Task: estimate the r2SCAN+U result for NaNiInF6 (space group P42nm).
Answer: theoretical density 4.43 g/cm³ and energy above the convex hull of competing phases 7 meV atom⁻¹

Q: What does r²SCAN give for LiSbS2 (space group R-3, no. 148)?
A: The theoretical density is 3.60 g/cm³, the energy above the convex hull of competing phases is 16 meV atom⁻¹ and the crystal binding energy relative to isolated atoms is 3.28 eV per atom.

Task: estimate the DFT-LDA result for lutetium gold tin germanide (Lu2Au2SnGe) (space group P3m1, no. 156) (1/1 SL).
Answer: volume 20.2 Å³ per atom

Q: What does r2SCAN+rVV10 give for K3MoOHS4 (space group Pmn21)?
A: The theoretical density is 2.47 g/cm³, the energy above the convex hull of competing phases is -15 meV atom⁻¹ and the crystal binding energy relative to isolated atoms is 3.90 eV per atom.

Task: estimate the r²SCAN result for LiTlO2 (space group R-3m).
Answer: theoretical density 8.49 g/cm³ and crystal binding energy relative to isolated atoms 3.57 eV per atom

Task: estimate the rev-vdW-DF2 result for mercury tin fluoride (HgSnF6) (space group R-3, no. 148).
Answer: theoretical density 5.90 g/cm³ and energy above the convex hull of competing phases -35 meV atom⁻¹

Task: estimate the r²SCAN result for MgCoGa intermetallic (space group Pnma, no. 62).
Answer: volume 15.3 Å³ per atom

Q: What does GGA-PBEsol give for c-BP?
A: The average ε∞ is 9.305, the directionally averaged long-wavelength refractive index is 3.050 and the refractive index difference ne − no is 0.000.
In the lab, it shows an electronic permittivity of 8.6 (zincblende) and a refractive index of 3 (at 632.8 nm, 298 K, Brewster angle).

Q: What does r2SCAN+rVV10 give for lanthanum copper silicide (LaCuSi) (space group P63/mmc, no. 194)?
A: The theoretical density is 6.00 g/cm³, the energy above the convex hull of competing phases is -39 meV atom⁻¹, the crystal binding energy relative to isolated atoms is 5.06 eV per atom and the DOS(EF) is 0.30 per eV per atom.

Task: estimate the r2SCAN+U result for Mn3F10 (space group P-1).
Answer: site magnetic moment (max.) 3.98 μ_B, magnetic polarization J 0.74 T and energy of the lowest non-ferromagnetic order relative to the ferromagnetic state 4 meV per magnetic atom

Task: estimate the r2SCAN+rVV10 result for barium rhodium tantalum selenide (Ba2RhTaSe6) (space group P-3m1, no. 164).
Answer: theoretical density 6.64 g/cm³, energy above the convex hull of competing phases 18 meV atom⁻¹ and crystal binding energy relative to isolated atoms 4.90 eV per atom

Q: What does r²SCAN give for manganese carbide (Mn2C) (space group P-31m, no. 162)?
A: The site magnetic moment (max.) is 2.54 μ_B, the magnetic polarization J is 1.97 T, the absolute spin polarisation at the Fermi level is 39 % and the energy of the lowest non-ferromagnetic order relative to the ferromagnetic state is 45 meV per magnetic atom.

Q: What does r2SCAN+rVV10 give for RbClF (space group I4/mmm)?
A: The magnetization M is 0.00 μB/atom.

Q: What does MACE-MPA-0+D3(BJ) (machine-learned potential) give for bulk Janus 3R-MoSSe (uniaxial [11-20] strain of -1%)?
A: The volume is 18.5 Å³ per atom.

Q: What does HSE06@PBE give for strontium gallium tin hydride (SrGaSnH) (space group P3m1, no. 156)?
A: The calculated Eg^dir is 1.248 eV.

Task: estimate the r²SCAN result for PtGeTe (space group Pca21, no. 29).
Answer: calculated band gap 0.19 eV